Calculated properties

According to r²SCAN, hexagonal MgCoN [P-6m2, No. 187] has a mean atomic volume of 13.8 Å³/atom.
At the r²SCAN+U level, cubic ZnNiAl<sub>4</sub>O<sub>8</sub> [F-43m, No. 216] shows a mean atomic volume of 9.4 Å³/atom.